Crystal	Symmetry	System	Functional	Result
ScMnFeB2	I-4m2	Cl substituting for B, 10% Cl	DFT (PBEsol)	density of states within about 0.4 eV of the Fermi level 0.630 states/eV per atom; spin polarisation near the Fermi level 9.01 %; net spin moment of the cell 13.44 μB; largest spin moment on one atom 1.609 μB
CaIr2O6	P-31m	-	hybrid DFT (HSE06)	calculated band gap 1.46 eV
Bi(0001) on TaC(110) (rock salt structure)	-	-	r²SCAN+rVV10	work of separation 1.37 J/m²; contact angle 0 degrees; spacing 2.37 Å
RbIn2PuBr6	R3, No. 146	-	r²SCAN+U	energy of formation -1.49 eV/atom